Simulation summary

tetragonal tin chromium telluride SnCr2Te4 (I4_1/amd), neutral Sn-site vacancy (V_Sn), 28-atom host supercell, chemical potentials taken from the elemental phases / PET-OMat-S (machine-learned potential) / formation energy E_f: 0.16 eV
allabogdanite (Fe2P) (Pnma), neutral Fe vacancy, site 4c at 0.02 0.25 0.16, Fe-rich / DFT-r2SCAN / formation energy E_f: 1.04 eV
Y5TiN6 (C2/m), neutral Ti vacancy, Ti-rich / DFT-r2SCAN / formation energy E_f: 4.42 eV
monoclinic ordered Mg0.25Cd0.375Zn0.375S (Pm), neutral Cd-site vacancy (V_Cd) (site 1 of 3), 32-atom host supercell, chemical potentials taken from the elemental phases / r²SCAN+D3(BJ) / formation energy E_f: 4.51 eV